DFT results

SevenNet-l3i5 (machine-learned potential) run on corundum-type Ta2Mg4O9 finished: unit cell volume = 333.9 Å³, number of formula units Z = 2
PET-OMat-S (machine-learned potential) run on Pt16BiSb (C2/m) finished: cell volume (36 atoms) = 589.7 Å³